Q: What does r2SCAN meta-GGA give for the point defect He_{i} in TiO (R-3)?
A: The binding energy E_b of one inserted He atom is -0.82 eV, the relaxation volume Ω_rel of an interstitial helium atom is 3.2 Å³ and the net cell magnetic moment change ΔM for one added He atom is 0.00 μ_B.